First-principles data

Calculations on CuWO₄ (#2) with DFT (PBE) yield a total magnetic moment per atom of 0.00 μB per atom.
With r2SCAN+rVV10, we obtain for Sc2InCl5F2 (P2/m) a total magnetic moment per atom of 0.00 μB per atom.
With r2SCAN meta-GGA, we obtain for La₂BiTe (#166) a total magnetic moment per atom of 0.00 μB per atom.
With r2SCAN+rVV10, we obtain for BaMg₂Si₂ (#139) a total magnetic moment per atom of 0.00 μB per atom.
Calculations on MnS₂O₇ (#5) with r2SCAN+U yield a total magnetic moment per atom of 0.00 μB per atom.
With r2SCAN+U+rVV10, we obtain for K3CrCl5 (C2/c) (remark: the magnetic order is undecided) a total magnetic moment per atom of 0.44 μB per atom.
Calculations on TbPd2In (Fm-3m) with r2SCAN meta-GGA (remark: 4f moments left out) yield a total magnetic moment per atom of 0.00 μB per atom.
With r2SCAN meta-GGA, we obtain for KBaSb (Pnma) a total magnetic moment per atom of 0.00 μB per atom.
With r2SCAN+rVV10, we obtain for RbNaTiTe₃ (#63) a total magnetic moment per atom of 0.00 μB per atom.
With DFT (PBE), we obtain for TiS₂ (#14) a total magnetic moment per atom of 0.00 μB per atom.
With DFT (PBE), we obtain for TaOs₃ (#194) a total magnetic moment per atom of 0.00 μB per atom.
With r2SCAN meta-GGA, we obtain for monoclinic Sr₂CdWO₆ a total magnetic moment per atom of 0.00 μB per atom.
Calculations on TaGe₂ (#139) with r2SCAN+rVV10 yield a total magnetic moment per atom of 0.00 μB per atom.
With vdW-DF3-opt2, we obtain for SnTaS₂ (#194) a total magnetic moment per atom of 0.00 μB per atom.
With r2SCAN meta-GGA, we obtain for Na₅SnTe (#194) a total magnetic moment per atom of 0.00 μB per atom.
Calculations on Na₂Tl₂SiTe₄ (#72) with r2SCAN+rVV10 yield a total magnetic moment per atom of 0.00 μB per atom.